{"compound": "CoAgF6", "space_group": "P-1", "system": "(12-1) slab, terminated by 0.5 F (out of AgCoF2), with 0.5 F (out of 2 F), 0.5 F (out of 2 F), half a plane of AgCoF2, 1.5 F (out of 2 F), 1.5 F (out of 2 F), AgCoF1.5 (out of AgCoF2) and 2 F beneath", "method": "r2SCAN+U+rVV10", "change in distance of the outermost F atoms from the slab midplane on relaxation [angstrom]": -0.07}
{"compound": "CaGeSi", "space_group": "R3m", "method": "DFT (r2SCAN)", "bulk modulus K [GPa]": 62}
{"compound": "ZnCdTe2", "space_group": "Cm", "method": "r2SCAN + SOC", "Seebeck coefficient along the most conductive principal axis at 600 K without doping [μV K⁻¹]": -627, "Seebeck coefficient along the most conductive principal axis at 900 K without doping [μV K⁻¹]": -413, "Seebeck coefficient α without doping (second most conductive axis, T = 600 K) [μV K⁻¹]": -697, "Seebeck coefficient α without doping (second most conductive axis, T = 900 K) [μV K⁻¹]": -450, "undoped Seebeck coefficient along the third-best conducting direction at 600 K [μV K⁻¹]": -704, "undoped Seebeck coefficient along the third-best conducting direction at 900 K [μV K⁻¹]": -444}
{"compound": "Bi4PtRh2", "space_group": "Fdd2", "method": "DFT (r2SCAN)", "nearest-neighbour bond length d(Rh–Bi) [angstrom]": 2.70, "nearest-neighbour bond length d(Pt–Bi) [angstrom]": 2.74}
{"compound": "Ir3Sn2O10", "space_group": "Cmmm", "method": "DFT (r2SCAN)", "cell volume per atom [Å^3/atom]": 11.2}
{"compound": "Al2AuAgO4", "space_group": "P-6m2", "system": "valence-band holes", "method": "r2SCAN + SOC", "remark": "The undoped crystal's own electrons and holes change the coefficient by 10 μV/K or more up to 10¹⁸ per cm³ at 600 K and up to 10¹⁹ at 900 K, and the second set's often at heavier doping and lower temperature too. Those values hang on the gap, and on giving electrons and holes the same relaxation time. r2SCAN usually makes a gap too narrow. HSE06 gives these bands a gap of 1.36 eV", "S (600 K, doping 1e+18 cm⁻³) [μV K⁻¹]": 580, "S (600 K, doping 1e+19 cm⁻³) [μV K⁻¹]": 515, "S (600 K, doping 1e+20 cm⁻³) [μV K⁻¹]": 320, "S (600 K, doping 1e+21 cm⁻³) [μV K⁻¹]": 140}
{"compound": "BiPd6Sb", "space_group": "P4/mmm", "method": "DFT (r2SCAN)", "Im ε_inter at ħω = 3 eV": 11, "Im ε_inter at ħω = 5 eV": 7.2}
{"compound": "Ga2TeSe2", "space_group": "I4_1md", "method": "r2SCAN+rVV10 with HSE06 band edges", "depth of the n-type pinning level below E_C [eV]": 0.23}